We ran r2SCAN on CsCr5S8 (cesium chromium sulfide) (C2/m, No. 12) (calculated at 300 K) and found that its cutoff frequency for 50% of the phonon heat transport in 100 nm grains is 109 cm^-1 and its cutoff frequency for 90% of the phonon heat transport in 100 nm grains is 202 cm^-1. When Cs3AcBi2Se6 (cesium actinium bismuth selenide) (C2/m, No. 12) is calculated with r2SCAN+rVV10, the distance to the convex hull is 3 meV per atom, the atomization energy per atom is 3.60 eV/atom, the volumetric mass density is 5.99 g/cm^3 and the formation energy with SOC is -1.262 eV/atom. We ran r2SCAN+rVV10 shifted to the HSE06 gap on CsTlGeI4 (I4mm, No. 107) and found that its zero-frequency electronic refractive index is 2.64, its optical permittivity ε_opt is 6.98, its optical constant n at 589 nm is 2.86, its long-wavelength Δn is 0.453, its optical anisotropy Δn (589 nm) is 0.498 and its lowest photon energy with direct absorption coefficient α_dir ≥ 1 μm⁻¹ is 1.25 eV. We ran r2SCAN on La6Al2NO (Fm-3m) (-3% biaxial strain in the (110) plane) (remark: doubtful) and found that its density of states within about 0.2 eV of the Fermi energy is 0.403 states/eV per atom.